Simulation summary

compound; space group; functional; result
CoAt2; #122; r²SCAN+rVV10; "valence-band hole effective mass within the ab plane 2.0 mₑ; hole effective mass along the c axis 3.4 mₑ"
Li4FeAlO6; #5; r²SCAN+U; "hole mass m_h at 2 degrees from [101] 1.4 mₑ; m_h* (∥ b) 3.4 mₑ; hole mass m_h at 4 degrees from [10−1] 3.8 mₑ"
RbAgFe2Br8; #147; r²SCAN+U+rVV10; "valence-band hole effective mass within the ab plane 6.4 mₑ; hole effective mass along the c axis 4.5 mₑ"
Bi4Te3Se3; Cm; r²SCAN+rVV10; "m_h* (∥ b) 0.21 mₑ; hole effective mass m_h* at 26° from the (001) normal 0.25 mₑ; hole mass m_h at 7 degrees from [10−1] 0.34 mₑ"
Eu2Be2SiO7; #113; r2SCAN; "valence-band hole effective mass within the ab plane 3.5 mₑ; hole effective mass along the c axis 2.9 mₑ"
Li2Sn3Br8; C2/m; r²SCAN+rVV10; "hole mass m_h at 2 degrees from [10−1] 0.78 mₑ; hole effective mass m_h* at 21° from the (001) normal 2.1 mₑ; m_h* (∥ b) 2.8 mₑ"
CaAuScS3; #63; r2SCAN; "m_h* (∥ b) 0.39 mₑ; hole effective mass along the c axis 0.76 mₑ; hole mass along the a-axis 1.4 mₑ"
MoO2Cl2·H2O; #31; r²SCAN+rVV10; "hole effective mass along the c axis 3.4 mₑ; hole mass along the a-axis 3.5 mₑ; m_h* (∥ b) 6.3 mₑ"